DFT results

According to r2SCAN, ordered Hf0.5Ti1.5InC (#156) has an energy above hull of 18 meV/atom, a cohesive energy of 5.84 eV/atom, a states at Fermi level of 0.27 per eV per atom, an unenhanced Sommerfeld coefficient of 2.56 mJ/(mol K²), a density of 7.62 g/cm³ and a formation energy with spin-orbit coupling of -0.785 eV/atom. At the r2SCAN level, Y7CoSe5 (Cmc21) shows an energy above hull of 49 meV/atom, a cohesive energy of 5.12 eV/atom, a states at Fermi level of 0.40 per eV per atom, an unenhanced Sommerfeld coefficient of 12.2 mJ/(mol K²) and a density of 5.54 g/cm³. At the r2SCAN level, Ba2MnZn2As2O2 (#139) shows an energy above hull of 6 meV/atom, a cohesive energy of 3.96 eV/atom, a states at Fermi level of 0.05 per eV per atom, an unenhanced Sommerfeld coefficient of 1.08 mJ/(mol K²) and a density of 6.13 g/cm³. At the r2SCAN level, Sc3Co2Sn3 (#63) shows an energy above hull of 64 meV/atom, a cohesive energy of 4.38 eV/atom, a states at Fermi level of 0.43 per eV per atom, an unenhanced Sommerfeld coefficient of 8.08 mJ/(mol K²), a density of 6.49 g/cm³ and a formation energy with spin-orbit coupling of -0.467 eV/atom. According to r2SCAN, ScTi5Pd6 (#71) has an energy above hull of 46 meV/atom, a cohesive energy of 4.91 eV/atom, a states at Fermi level of 0.85 per eV per atom, an unenhanced Sommerfeld coefficient of 24.1 mJ/(mol K²) and a density of 8.05 g/cm³. According to PBEsol+DMFT, the (100) surface of CaNi4Sb2 (P42/mnm) (11.3 Å film) has an electronic heat capacity coefficient γ of 20.853 mJ/(mol K²). At the PBEsol+DMFT level, InLaPd2 (#166) shows an electronic heat capacity coefficient γ of 5.176 mJ/(mol K²). At the PBEsol+DMFT level, NiAu (#129) (under 8 GPa) shows an electronic heat capacity coefficient γ of 16.396 mJ/(mol K²). According to PBEsol+DMFT, Ir4Rh (#87) has an electronic heat capacity coefficient γ of 12.565 mJ/(mol K²). At the PET-MAD, harmonic, at constant volume, on a structure that the potential relaxed and DFT didn't level, ScTi3Sb4 (#164) shows a harmonic heat capacity at 298 K by a learned potential of 189.6 J/(mol K). According to r2SCAN+U, Sr2Ni(SeO3)3 (#2) has an isochoric heat capacity (50 K) of 70 J/(mol K), an isochoric heat capacity (100 K) of 154 J/(mol K), an isochoric heat capacity (200 K) of 244 J/(mol K), an isochoric heat capacity (298 K) of 292 J/(mol K), an isochoric heat capacity (600 K) of 346 J/(mol K) and an isochoric heat capacity (1000 K) of 363 J/(mol K). At the r2SCAN level, MnCu4 (#87) shows an energy above hull of 0.0 meV/atom, a cohesive energy of 3.80 eV/atom, a states at Fermi level of 0.31 per eV per atom, an unenhanced Sommerfeld coefficient of 3.65 mJ/(mol K²) and a density of 8.53 g/cm³.